Simulation summary

Task: estimate the DFT (r2SCAN) result for tetragonal Zr2Ni2AlSb (I-42d).
Answer: constant-volume heat capacity at 50 K 27.0 J/(mol K), constant-volume heat capacity at 100 K 81.0 J/(mol K), constant-volume heat capacity at 200 K 125.4 J/(mol K), constant-volume heat capacity at 298 K 138.0 J/(mol K), constant-volume heat capacity at 600 K 146.4 J/(mol K) and constant-volume heat capacity at 1000 K 148.8 J/(mol K)

Q: What does r2SCAN+U+rVV10 give for rhombohedral Cs2YMn3Cl12 (R-3m)?
A: The E_hull is 70 meV atom⁻¹, the N(E_F) is 0.04 per eV per atom, the bare Sommerfeld coefficient is 1.6 mJ/(mol K²) and the calculated density is 2.85 g/cm³.